Simulation summary

* Ga5PSb4 in Cm: DFT (r2SCAN) conventional cell volume 538.1 Å³, number of formula units Z 2, volume per atom 26.91 Å³
* Os5Re2B4 in R-3m: DFT (r2SCAN) conventional cell volume (hexagonal axes, 33 atoms) 377.2 Å³
* ordered Cs0.5K0.5Br in Fm-3m: LAK conventional cell volume 584.8 Å³, number of atoms in the cell 16
* Rh4PtV3 in Amm2: DFT (r2SCAN) conventional cell volume (16 atoms) 218.2 Å³